Compound  Space group  System  Functional  Result
RbNiBr$_{3}$  P6$_{3}$/mmc  (21$\bar{3}$0) surface plane, terminated by a half layer of Ni, with 2 Br beneath  r2SCAN+U+rVV10  E − E$_{VBM}$ of occupied surface states 0.52 eV; E$_{CBM}$ − E$_{SS}$ (lowest unoccupied surface state) 0.84 eV; direction-averaged surface stress (tensile positive) 0.0 N/m
RbBF4  Pnma  (100) surface, ending in F (out of 3 F) over B, 2 F (out of 3 F) and F  r²SCAN  E − E$_{VBM}$ of occupied surface states 0.60 eV; direction-averaged surface stress (tensile positive) 0.1 N/m